According to r²SCAN, SbAsO₄ (space group P2₁/c) has an electron effective mass for density of states calculations of 1.4 m0, an electron effective density of states (Nc) at 300 K of 4.4e+19 cm⁻³, a ΔE to next CB of 0.00 eV, a hole effective mass mp* of 2.0 m0, a hole density-of-states effective mass of 2.8 m0 and an effective density of states in the valence band at 300 K of 1.2e+20 cm⁻³.
According to r2SCAN+rVV10, the MnS₂ (1 2 0) surface (space group Pnnm) has a work function of 5.78 eV.
At the HSE level, YTa3O6 (space group P63/mcm) shows a calculated band-gap energy of 2.24 eV.
At the r²SCAN level, MoP₂ (space group C2/m) shows a smallest first-neighbour distance of molybdenum of 2.472 Å and a maximum first-shell Mo–neighbour separation r_max of 3.170 Å.
At the r2SCAN+rVV10 level, the hexagonal strontium (101̄1)/tetragonal TiAlN₂ (110) [rock salt (100)] interface, coincidence cell 3 shows a work of interfacial separation of 0.762 J/m², a shortest interfacial contact distance of 2.65 Å and a V_CPD of 0.121 eV.
According to HSE, La on Al's site next to Zr on Al's site in alpha-Al2O3 (space group R-3c) (remark: some electrons of La_Al–Zr_Al(-2) may be the host's own) has a pair binding energy ((La(Al)–Zr(Al))[-2] formed from La(Al)[0] + Zr(Al)[-1] + e⁻, > 0 is attractive) of 0.88 eV.
According to r2SCAN with HSE06 band edges, Li on Zn's site in ZnWO3F2 (space group Cmcm) (remark: further charges may be stable) has a ZPL of the conduction-band-to-defect transition (initial charge state 0) of 3.67 eV, a reorganisation energy λ for electron capture by a centre of charge 0 of 1.66 eV, an average phonon energy for electron capture in charge state 0 of 61 meV, a lower bound on the Huang–Rhys factor S for electron capture in charge state 0 of 27.2, a classical barrier for nonradiative electron capture in the 0 charge state of 0.60 eV and an emission peak energy for radiative electron capture in charge state 0 of 2.00 eV.
According to r²SCAN, LaMgInGe2 (space group P3m1) has a mean Bader charge on lanthanum atoms of 1.54 e, a mean Bader charge on magnesium atoms of 1.54 e, a mean Bader charge on indium atoms of 0.19 e and a mean Bader charge on germanium atoms of -1.63 e.